Calculated properties

Compound  Space group  Case  Functional  Remark  Result
CsZr3F13  R-3m  -  r2SCAN+rVV10  -  cell volume per atom 15 Å3/atom
Y4SbSe3  Cmmm, #65  -  r2SCAN+rVV10  -  energy width ΔE of the hyperbolic window 0.00 eV; mean imaginary part of the interband dielectric function from 800 to 2500 nm 16
4H-SiC covered by Mg0.9Zr0.1O1.1  -  -  DFT (r2SCAN)  a learned potential made the glass  volumetric mass density of the gate dielectric 3.23 g/cm3; relative permittivity of the insulating film at optical frequencies 3.06
Ti3Si2  P4/mbm, #127  -  DFT (r2SCAN)  -  cell volume per atom 15 Å3/atom
(112)-oriented SrReO4 surface  I4_1/a, #88  -  DFT (r2SCAN)  -  surface energy 0.6 J m-2
Sr4MgSi2N6  Fddd, #70  n-type carriers  HSE06 with spin–orbit coupling  -  thermoelectric power (TEP) at 900 K with doping of 1e+18 per cubic centimetre -523 μV K⁻¹; thermoelectric power (TEP) at 900 K with doping of 1e+19 per cubic centimetre -328 μV K⁻¹; thermoelectric power (TEP) at 900 K with doping of 1e+20 per cubic centimetre -159 μV K⁻¹; thermoelectric power (TEP) at 900 K with doping of 1e+21 per cubic centimetre -75 μV K⁻¹
Rb4BrClF2  Imma, #74  -  hybrid DFT (HSE06)  -  theoretical E_gap 5.8 eV
RbTlSb  C2/m, #12  -  r2SCAN+rVV10  -  smallest antimony–antimony separation d_min 2.94 angstrom; shortest Tl–Sb distance 3.15 angstrom; shortest Rb–Sb distance 3.63 angstrom
Rh2ZnB2  I4/mmm, #139  -  DFT (r2SCAN)  -  average DOS within approximately ±0.2 eV of the Fermi level 0.235 states/eV per atom; direction-averaged ωp 3.572 eV; ab-plane unscreened plasma frequency 4.135 eV; c-axis Drude plasma frequency 2.021 eV; orientation-averaged ρλ product 19.49 10⁻¹⁶ Ω m²; resistivity–mean free path product in the basal plane 14.86 10⁻¹⁶ Ω m²
CaMg2Au  Cmcm  -  DFT (r2SCAN)  -  unscreened plasma frequency 4.63 eV; RMS Fermi velocity 6.54 ×10⁵ m/s; product of resistivity and mean free path 16.4 ×10⁻¹⁶ Ω m²; minimum plasma frequency 3.74 eV; maximum plasma energy ħω_p 5.15 eV; electrical resistivity times electron mean free path (ρ·λ) for transport along the best axis 13.3 ×10⁻¹⁶ Ω m²
Ni5Pt4  I4/mmm, #139  -  DFT (r2SCAN)  -  net magnetic moment μ 0.6 μB per atom
Ti2W4MnCo  P-4m2, #115  1/1 superlattice  DFT-PBEsol  -  cell volume per atom 14 Å3/atom
Y2Te4O11  C2/c  -  DFT (r2SCAN)  -  bulk/shear modulus ratio 1.50; longitudinal sound velocity 4.48 km s⁻¹; transverse speed of sound 2.66 km s⁻¹; average acoustic velocity 2.95 km s⁻¹; Debye temp. 360 K; κ_min 0.92 W/m-K
β-(In0.125Ga0.875)2O3/β-Al0.25In0.25Ga1.5O3 heterostructure, strained to β-Ga2O3 (010)  -  -  a dielectric-dependent hybrid with spin–orbit coupling  this method failed a lab check: barrier for holes  valence band offset Ev(β-(In0.125Ga0.875)2O3) − Ev(β-Al0.25In0.25Ga1.5O3) -0.047 eV
MgZn2S3  Cmc2_1, #36  n-type carriers  HSE06 with spin–orbit coupling  -  thermoelectric power (TEP) at 900 K with doping of 1e+18 per cubic centimetre -448 μV K⁻¹; thermoelectric power (TEP) at 900 K with doping of 1e+19 per cubic centimetre -255 μV K⁻¹; thermoelectric power (TEP) at 900 K with doping of 1e+20 per cubic centimetre -96 μV K⁻¹
Mo2InGaO6  Pm  -  hybrid DFT (HSE06)  -  net magnetic moment μ 0.4 μB per atom
(411)-oriented CoPt8 surface  I4/mmm, #139  -  DFT (r2SCAN)  -  work function Φ 5.4 eV
CsInF4·2H2O  C2/c, #15  -  DFT (r2SCAN)  -  modulus of elasticity in shear 10.7 GPa; Young's modulus of elasticity 28.1 GPa; negative ratio of transverse to axial strain 0.32; ρ 3.71 g/cm3; modulus of hydrostatic compression 23.7 GPa; universal anisotropy index A^U 0.68
Y6P2Te3Se  C2/m, #12  -  r2SCAN+rVV10  metallic, and in good metals electrons carry most of the heat  bulk/shear modulus ratio 1.59; longitudinal sound velocity 4.99 km s⁻¹; transverse speed of sound 2.92 km s⁻¹; average acoustic velocity 3.24 km s⁻¹; Debye temp. 326 K; κ_min 0.69 W/m-K
SnB2O3F2  P31m, #157  -  SevenNet-0 (machine-learned potential)  -  bulk modulus 49 GPa
Sr2Al2Se5  Ima2  -  PET-OMAD-S (machine-learned potential)  -  bulk modulus 49 GPa
TaS3  P21/m  -  r2SCAN+rVV10  may be too low, without LO-TO splitting  upper limit of the phonon spectrum 397 1/cm
Hf2TiCo2Si3  Cmcm, #63  -  DFT (r2SCAN)  -  maximum local spin magnetic moment μ_spin within a sphere 0.71 μB; energy of the lowest competing magnetic order relative to the lowest altermagnetic order -26 meV per magnetic atom
MgAl2GeN4  I-42m  -1.5% biaxial strain in the (100) plane  MN15  -  theoretical E_gap 6.1 eV